According to DFT (PBEsol), Nb4SiTe4 (Pbam) has a V/N of 25.9 Å³ per atom.